Computed values

r2SCAN+rVV10 predicts that CuBSe2(110) on top of Ba2ZnAs2(110) has a work of separation of 0.50 J/m², a shortest distance across of 2.26 Å and an interface dipole of 1.84 eV.
r2SCAN+rVV10 predicts that P-3m1 SnS2(0001) on C2/c Nb2O5(001) has a work of separation of 0.219 J/m², a shortest distance across of 2.89 Å and an interface dipole of -0.0499 eV.
r2SCAN+rVV10 gives Pm-3m HoTl(110) on Pnma BiF3(010) (remark: this method failed a lab check: work of separation) a work of separation of 2.17 J/m².
r2SCAN+rVV10 predicts that La2SiO5(100) on top of SrCl2(110) has a work of separation of 0.71 J/m², a shortest distance across of 2.47 Å and an interface dipole of -0.67 eV.
r2SCAN+rVV10 gives InS(010) on top of orthorhombic BaTiO3(010) a work of separation of 1.02 J/m², a shortest distance across of 2.13 Å and an interface dipole of 2.40 eV.
r2SCAN+rVV10 predicts that the PbF2(111) (fluorite structure)–Cu(111) interface (remark: this method failed a lab check: a work of adhesion's change between two substrates) has a work of separation of 0.65 J/m², a work of adhesion (at most twice the metal's surface energy) of 0.65 J/m² and a contact angle of 130 degrees.
r2SCAN+rVV10 gives Mg(0001) on top of Gd2O3(110) (remark: this method failed a lab check: work of separation) a work of separation of 1.05 J/m².
r2SCAN+rVV10 predicts that Te3SeO8(001) on top of Y2SiO5(20-1) has a work of separation of 0.79 J/m², a shortest distance across of 2.16 Å and an interface dipole of -0.16 eV.
r2SCAN+rVV10 predicts that RbErO2(10-14) on top of cubic GeTe(110) has a work of separation of 0.610 J/m², a shortest distance across of 1.82 Å and an interface dipole of -2.61 eV.
r2SCAN+rVV10 gives Fddd RuAl2(111) on Fd-3m Si(100), fit 2 a work of separation of 2.45 J/m², a shortest distance across of 2.36 Å and an interface dipole of -0.811 eV.
r2SCAN+rVV10 predicts that the HfO2(101) (tetragonal zirconia structure)–V(110) interface (remark: this method failed a lab check: a work of adhesion's change between two substrates) has a work of separation of 2.55 J/m², a work of adhesion (at most twice the metal's surface energy) of 2.55 J/m² and a contact angle of 97 degrees.
r2SCAN+rVV10 predicts that Pnma PbCl2(100) on F-43m InP(110) has a work of separation of 0.676 J/m², a shortest distance across of 2.50 Å and an interface dipole of 0.808 eV.
r2SCAN+rVV10 predicts that TaS2(0001) on top of Ag(111) has a work of separation of 1.29 J/m², a shortest distance across of 2.60 Å and a contact potential of 1.67 eV.
r2SCAN+rVV10 predicts that AlInP2(001) [zincblende (100)] on top of GeSe(001) has a work of separation of 0.78 J/m², a shortest distance across of 2.31 Å and an interface dipole of -0.17 eV.
r2SCAN+rVV10 gives Fm-3m Al(111) on Pbca ZnSb(001), fit 2 (remark: this method failed a lab check: work of separation) a work of separation of 0.885 J/m².
r2SCAN+rVV10 gives Na(110) on Ta2C(0001) (anti-CdI2 structure) a work of separation of 1.50 J/m², a work of adhesion (at most twice the metal's surface energy) of 0.53 J/m², a contact angle of 0 degrees and a spacing of 2.87 Å.
r2SCAN+rVV10 gives LaCrO3(100) on top of NdGaO3(001) a work of separation of 3.47 J/m², a shortest distance across of 1.97 Å and an interface dipole of -0.390 eV.
r2SCAN+rVV10 predicts that the Mg-terminated KMgF3(001) (cubic perovskite structure)–Ta(110) interface (remark: this method failed a lab check: a work of adhesion's change between two substrates) has a work of separation of 0.63 J/m², a work of adhesion (at most twice the metal's surface energy) of 0.63 J/m² and a contact angle of 141 degrees.
r2SCAN+rVV10 predicts that SnO2(101) on top of FeP2(001) has a work of separation of 2.65 J/m², a shortest distance across of 1.70 Å and an interface dipole of -0.16 eV.
r2SCAN+rVV10 gives GaP(100) on top of LaN(100), coincidence cell 2 a work of separation of 2.14 J/m², a shortest distance across of 1.73 Å and an interface dipole of 3.95 eV.
r2SCAN+rVV10 gives RuO2(110) on top of ZrN(100) a work of separation of 3.91 J/m², a shortest distance across of 2.11 Å and a contact potential of 3.42 eV.
r2SCAN+rVV10 gives the Al2O3(11−20) (corundum structure)–Tl(0001) interface (remark: this method failed a lab check: a work of adhesion's change between two substrates) a work of separation of 0.48 J/m², a work of adhesion (at most twice the metal's surface energy) of 0.48 J/m² and a contact angle of 89 degrees.
r2SCAN+rVV10 gives bilayer Na2Sn(OH)6 a work of separation of 0.425 J/m², a shear stiffness of 99.2 GPa/nm and a gap between the layers' outermost nuclei of 0.736 Å.
r2SCAN+rVV10 gives Amm2 BaTiO3(010) on F-43m InP(110) a work of separation of 1.14 J/m², a shortest distance across of 2.21 Å and an interface dipole of -1.87 eV.